{"compound": "monoclinic MnYSiO5", "space_group": "C2/c", "method": "r²SCAN", "magnetic moment per atom [μB per atom]": 0.00}
{"compound": "cubic GaRuMn2", "space_group": "F-43m", "method": "r²SCAN", "magnetic moment per atom [μB per atom]": 0.00, "measured": "GaRuMn2 (C1b, F-43m): saturation moment per atom = 0.1 μB (cubic film)"}
{"compound": "monoclinic Ag8NbGe7Si8P24", "space_group": "Cm", "method": "r²SCAN", "magnetic moment per atom [μB per atom]": 0.00}
{"compound": "tetragonal Ga2NiFe5", "space_group": "I4/mmm", "system": "-3% (100) biaxial strain", "method": "HSE", "magnetic moment per atom [μB per atom]": 1.78}
{"compound": "K11Bi5O12", "space_group": "Cm", "method": "r²SCAN+rVV10", "magnetic moment per atom [μB per atom]": 0.00}
{"compound": "cubic GaIrRuV", "space_group": "F-43m", "system": "(110) slab, 6.4 Å slab", "method": "vdW-DF-cx", "magnetic moment per atom [μB per atom]": 0.00}
{"compound": "tetragonal ZnRh2Y5", "space_group": "I4/mcm", "method": "r²SCAN", "magnetic moment per atom [μB per atom]": 0.04}
{"compound": "hexagonal CoSc2As2", "space_group": "P63/mmc", "method": "r²SCAN", "magnetic moment per atom [μB per atom]": 0.00}